First-principles data

1. tetragonal silver cobaltite (P4/mmm): DFT-LDA (remark: not the ground state) total magnetic moment 3.21 μB per formula unit
2. tetragonal Co₂CuAl (I4/mmm): DFT (PBEsol) magnetic moment per formula unit 1.97 μB